1. thallium bismuth telluride in R$\bar{3}$m: DFT (PBE) unit-cell volume (hexagonal axes) 435.7 Å³, number of atoms in the cell 12, volume per atom 36.30 Å³
2. V-Al compound V$_{2}$Al in I4/mcm: DFT (PBEsol) volume of the unit cell 169.1 Å³, number of atoms in the cell 12
3. rock-salt germanium selenide in Fm$\bar{3}$m: rSCAN unit cell volume 176.8 Å³, number of atoms in the cell 8, volume per atom 22.10 Å³
4. silver: DFT (PBE) conventional cell volume (4 atoms) 71.30 Å³
5. GeSi$_{3}$ in P3m1: GFN1-xTB (tight binding) cell volume (4 atoms) 90.23 Å³
6. CaC2N2S2 in C2/c: DFT (r2SCAN) unit cell volume (28 atoms) 484.7 Å³
7. Zr$_{2}$GeSn in P3m1: PET-MAD-S 1.6 (machine-learned potential) cell volume V 191.7 Å³, number of atoms in the cell 8, volume per atom 23.96 Å³
8. HgCdSTe in Pmm2: TPSS volume of the unit cell (4 atoms) 125.1 Å³